With DFT-r2SCAN, we obtain for Al6Ru [Cmcm] a magnetic moment of 0.00 μB/formula unit. Calculations on KRhTe2 [P-3m1] with r2SCAN+rVV10 yield a total magnetic moment of 0.00 μB per formula unit. Calculations on CoMoTi [P3m1] with DFT-PBEsol yield a magnetic moment of 0.42 μB/formula unit. Calculations on AuSc2 [I4/mmm] with DFT (LDA) yield a magnetic moment of 0.97 μB per formula unit. With r2SCAN+rVV10, we obtain for Ge3MoP5 [P23] a net magnetic moment of 0.00 μB per formula unit. Calculations on Sb2(AsO4)(PO4) [Pm] with DFT-r2SCAN yield a M_tot per f.u. of 0.00 μB. Calculations on Ag2InO4Ti [C2/m] with DFT-PBEsol (remark: not the ground state) yield a magnetic moment of 0.00 μB/formula unit. Calculations on AsTe2 [C2] with r2SCAN+rVV10 yield a total spin moment of 0.00 μB per formula unit.